DFT results

## NaTl2BiF6 (space group P2_1/c)
r2SCAN results
hull distance: 33 meV atom⁻¹
cohesive energy: 3.66 eV/atom
volumetric mass density: 7.01 g/cm³
formation enthalpy with spin-orbit coupling: -2.280 eV/atom

## Li8Mn2Pd2O11 (space group P1)
r²SCAN+U results
hull distance: 64 meV atom⁻¹
volumetric mass density: 4.47 g/cm³

## Tl2HgSnSe4 (space group I-42m)
r²SCAN+rVV10 results
hull distance: 0.0 meV atom⁻¹
cohesive energy: 2.90 eV/atom
volumetric mass density: 7.76 g/cm³
formation enthalpy with spin-orbit coupling: -0.402 eV/atom
lab value: density = 7.7871 g/cm³ (tetragonal, X-ray density)

## BaCu(PO4)Cl (space group P2_12_12_1)
r²SCAN+U results
hull distance: 0.0 meV atom⁻¹
volumetric mass density: 4.40 g/cm³

## Mg3HfTi2N6 (space group C2/m)
r2SCAN results
hull distance: 21 meV atom⁻¹
cohesive energy: 5.71 eV/atom
volumetric mass density: 5.81 g/cm³
formation enthalpy with spin-orbit coupling: -1.582 eV/atom

## KLi2SnF8 (space group P-1)
r2SCAN results
hull distance: 50 meV atom⁻¹
cohesive energy: 3.92 eV/atom
volumetric mass density: 3.24 g/cm³
formation enthalpy with spin-orbit coupling: -2.723 eV/atom

## KCoUN3 (space group P2_1/m)
r2SCAN results
hull distance: 79 meV atom⁻¹
cohesive energy: 5.01 eV/atom
volumetric mass density: 6.18 g/cm³
formation enthalpy with spin-orbit coupling: -0.809 eV/atom

## C11H12N6O3 (space group Cc)
r²SCAN+rVV10 results
hull distance: 293 meV atom⁻¹
cohesive energy: 4.83 eV/atom
volumetric mass density: 1.58 g/cm³

## Fr2InBr5 (space group I4mm)
r²SCAN+rVV10 results
hull distance: 35 meV atom⁻¹
volumetric mass density: 4.84 g/cm³
formation enthalpy with spin-orbit coupling: -1.533 eV/atom

## BaPH (space group R3m)
r2SCAN results
hull distance: 0.0 meV atom⁻¹
cohesive energy: 3.50 eV/atom
volumetric mass density: 3.76 g/cm³

## TlGdW2O8 (space group P-3m1)
r2SCAN results
hull distance: 72 meV atom⁻¹
cohesive energy: 6.23 eV/atom
volumetric mass density: 5.95 g/cm³
formation enthalpy with spin-orbit coupling: -2.472 eV/atom

## Mg3AsN (space group R-3c)
r2SCAN results
hull distance: 0.0 meV atom⁻¹
cohesive energy: 3.45 eV/atom
volumetric mass density: 3.61 g/cm³